Computed values

r2SCAN with HSE06 band edges run on W2B on 6H-SiC(000-1) (remark: this method failed its lab check) finished: Schottky barrier to the conduction band = 1.11 eV, Schottky barrier to the valence band = 1.80 eV
r2SCAN+rVV10 with HSE06 band edges run on Al(100) [Fm-3m] contact on Na3OCl(100) [Pm-3m] (remark: this method failed a lab check: a barrier's change between two metals on one substrate) finished: Schottky barrier to the conduction band = -0.0666 eV, Schottky barrier to the valence band = 3.73 eV
r2SCAN+rVV10 with HSE06 band edges run on Ta2C(10-10) [P-3m1] contact on ScAlN2(100) [Pmc21] [wurtzite (11-20)] (remark: this method failed a lab check: a barrier's change between two metals on one substrate) finished: Schottky barrier to the conduction band = 1.37 eV, Schottky barrier to the valence band = 2.84 eV
r2SCAN+rVV10 with HSE06 band edges run on P63/mmc Ta2AlC(0001) on I-42m Ag2ZnSnS4(103) (remark: this method failed a lab check: a barrier's change between two metals on one substrate) finished: Schottky barrier to the conduction band = 0.89 eV, Schottky barrier to the valence band = 0.44 eV
r2SCAN with HSE06 band edges run on O-terminated diamond(111) covered by RhGe (remark: this method failed its lab check) finished: Schottky barrier to the conduction band = 4.09 eV, Schottky barrier to the valence band = 1.21 eV
r2SCAN+rVV10 with HSE06 band edges run on Fm-3m ScAs(100) on Fm-3m HgF2(100) (remark: this method failed a lab check: a barrier's change between two metals on one substrate) finished: Schottky barrier to the conduction band = 0.0951 eV, Schottky barrier to the valence band = 2.39 eV
r2SCAN+rVV10 with HSE06 band edges run on Bi(0001) deposited on PbF2(111) finished: Schottky barrier to the conduction band = 2.39 eV
r2SCAN+rVV10 with HSE06 band edges run on In(101) deposited on tetragonal zirconia-type HfO2(001) finished: Schottky barrier to the conduction band = 1.32 eV